r²SCAN run on copper sulfate (CuSO4) [P-1] finished: net magnetic moment = 0.0 μB per atom
r²SCAN+rVV10 run on Tl4SiS4 [Cc] finished: net magnetic moment = 0.0 μB per atom
r²SCAN+SOC run on YMn2Ge2 [I4/mmm] finished: net magnetic moment = 1.5 μB per atom
r²SCAN run on Hf3CuSi3 [C2/m] finished: net magnetic moment = 0.0 μB per atom
r²SCAN run on NbFePd6 [P4/mmm] finished: net magnetic moment = 0.0 μB per atom
r²SCAN+rVV10 run on La4SiSbN [Cmcm] finished: net magnetic moment = 0.2 μB per atom
r²SCAN+rVV10 run on AcTe2 [P4/nmm] finished: net magnetic moment = 0.0 μB per atom
r²SCAN+rVV10 run on Rb3CeBi2Te6 [C2/m] finished: net magnetic moment = 0.0 μB per atom
PBEsol+SOC run on MnPdS2 [R-3m] finished: net magnetic moment = 0.5 μB per atom
r²SCAN+rVV10 run on InSeS [P21/c] finished: net magnetic moment = 0.0 μB per atom
r²SCAN run on Cu2NiO2 [C2/c], spins up-up-down-down finished: net magnetic moment = 0.0 μB per atom
r²SCAN+rVV10 run on USnSe4 [C2/m] finished: net magnetic moment = 0.0 μB per atom
r²SCAN run on CsTh2As2P [P-3m1] finished: net magnetic moment = 0.0 μB per atom
r²SCAN run on CuV4Se8 [F-43m] finished: net magnetic moment = 0.5 μB per atom
r²SCAN run on Ti5MoSn2 [I4/mmm] finished: net magnetic moment = 0.0 μB per atom
r²SCAN run on CoNi3Al2 [P2/m] finished: net magnetic moment = 0.4 μB per atom